Simulation summary

compound & space group & theory & result \\
\hline
Hf-Ga compound Hf₃Ga₂ & P4/mbm, #127 & DFT (r2SCAN) & cell volume (Z = 2) 191.1 Å³ \\
RbAgCmTe₃ & Cmcm, #63 & r2SCAN+rVV10 & cell volume 811.0 Å³; number of atoms in the cell 24 \\
LaPaS₄ (lanthanum protactinium sulfide) & R3̄m, #166 & DFT (r2SCAN) & cell volume (hexagonal axes, Z = 3) 436.9 Å³ \\
Sr5Fe3F19 & Cc & r2SCAN+U & cell volume 1497 Å³; number of atoms in the cell 108 \\
CoPdGe₂ (cobalt palladium germanide) & P2₁, #4 & PET-OMat-S (machine-learned potential) & cell volume (Z = 2) 114.6 Å³ \\
NiPdSi₂ (nickel palladium silicide) & P2₁/m, #11 & DFT (LDA) & cell volume (Z = 2) 103.8 Å³ \\
HgBe₅S₃Se₃ & P3m1, #156 & SCAN+rVV10 & cell volume 207.4 Å³; number of atoms in the cell 12; volume per atom 17.28 Å³ \\
Ba2ZrRuO6 & C2/m & DFT-PBE & cell volume 288.1 Å³; number of atoms in the cell 20 \\